Calculated properties

Within r2SCAN, MnVS2 (space group R-3m) is found to have a unit cell volume (hexagonal axes, 12 atoms) of 200.0 Å³.

half-Heusler HfCoBi (space group F-43m) was studied in MACE-MPA-0 (machine-learned potential), where its volume of the unit cell (Z = 4) equals 238.3 Å³ and its volume per atom equals 19.86 Å³.

Within r2SCAN0, double perovskite Sr₂YTaO₆ is found to have a volume of the unit cell (20 atoms) of 278.0 Å³.

CoCu₃Al₈ (space group C222) was studied in MACE-MPA-0 (machine-learned potential), where its unit cell volume (Z = 2) equals 349.4 Å³.